Simulation summary

compound & symmetry & case & theory & R at 589 nm [%] & refractive index at a wavelength of 589 nm & k (589 nm) & refractive index at a wavelength of 193 nm & k (193 nm) \\
\hline
PbSi₂C₃ & P3m1, no. 156 & Ga_{Si} (site 1 of 4), 1 of 12 replaced & DFT-PBEsol & 30.39 & 3.348 & 0.578 & 2.538 & 2.748 \\
SrCu3O4 & Pm-3n & on the lattice of CaCu3O4 & DFT-PBEsol & 21.13 & 1.660 & 1.159 & 1.411 & 0.956 \\
cubic antiperovskite Sr₃SnO & - & -1% equibiaxial strain in (001) & DFT-PBEsol & 39.38 & 3.382 & 1.764 & 0.875 & 1.401 \\
CsTcF₆ & R-3m, no. 166 & - & DFT-r2SCAN & 7.116 & 1.728 & 0.000 & 1.418 & 0.016 \\
TaAg & Pm-3m, no. 221 & - & AM05 & 52.95 & 2.468 & 2.992 & 1.991 & 2.495 \\
AuGeSb & F-43m & +2% uniaxial strain along [110] & DFT-PBEsol & 66.84 & 2.949 & 4.470 & 0.791 & 2.263 \\
ZrFeGa5 & P4/mmm & - & DFT-r2SCAN & 45.89 & 3.901 & 2.195 & 1.516 & 2.908 \\
Zr₂AuGa₃ & R-3m, no. 166 & - & DFT-r2SCAN & 47.44 & 3.214 & 2.589 & 1.358 & 2.545 \\